[DFT-PBEsol] BeCdO₂ (beryllium cadmium oxide) (space group #115): conventional cell volume (Z = 1) = 42.94 Å³
[DFT-r2SCAN] Cu5Au6Sb (space group P2/m): cell volume V = 188.3 Å³, number of atoms in the cell = 12
[DFT-PBEsol] Pb2SeS (space group C2/m): unit-cell volume (8 atoms) = 216.4 Å³, volume per atom = 27.05 Å³
[vdW-DF-cx] GeSc₄Te₇ (space group #164): unit-cell volume = 348.8 Å³, number of formula units Z = 1, volume per atom = 29.07 Å³